First-principles data

We ran DFT (r2SCAN) on wolframite-type gallium tantalate and found that its formation energy is -2.69 eV/atom.

When FeNiAl$_{5}$ in Amm2, #38 is calculated with DFT (r2SCAN), the atomic volume is 13.7 Å^3/atom.

When Lu$_{4}$SnC$_{2}$P in P-6m2, #187 is calculated with DFT (r2SCAN), the lowest zone-center optical phonon frequency (negative if imaginary) is 49.21 1/cm.

When Nb substituting for Si in Lu2Si2O7 in C2/m (1 in 6) is calculated with DFT (r2SCAN) (remark: doubtful: two programs disagree under PBEsol), the largest on-site spin moment is 0.456 μ_B.

When ThCr2Si2-type KNi$_{2}$Se$_{2}$ in I4/mmm, #139 is calculated with DFT (r2SCAN), the plasma frequency ω$_{p}$ is 2.50 eV, the r.m.s. Fermi speed is 2.96 ×10⁵ m/s, the product of electrical resistivity ρ and carrier mean free path λ is 24.7 ×10⁻¹⁶ Ω m², the smallest intraband plasma frequency is 1.80 eV, the largest principal value of ω$_{p}$ is 2.79 eV and the ρλ product along the best axis is 20.5 ×10⁻¹⁶ Ω m².

We ran DFT (r2SCAN) on SrNbO$_{3}$ in R-3c, #167 and found that its resistivity × MFP, worst axis is 14.8 ×10⁻¹⁶ Ω m².

When Mo$_{2}$S$_{2}$SeTe in Cm, #8 ((100) plane strained biaxially by -1%) is calculated with rVV10, the E(ε) − E(0) is 2.653 meV/atom and the ⟨σ$_{∥}$⟩ (tension positive) is -2.055 GPa.

When CsNb(PO$_{4}$)$_{2}$ in C2/m, #12 is calculated with DFT (r2SCAN), the optical dielectric constant is 2.98, the ionic part of the relative permittivity is 6.91, the refr. index is 1.73, the optical birefringence is 0.130, the electronic zero-frequency reflectivity R(0) is 0.071 and the electronic polarizability is 19.3 Å³ per formula unit.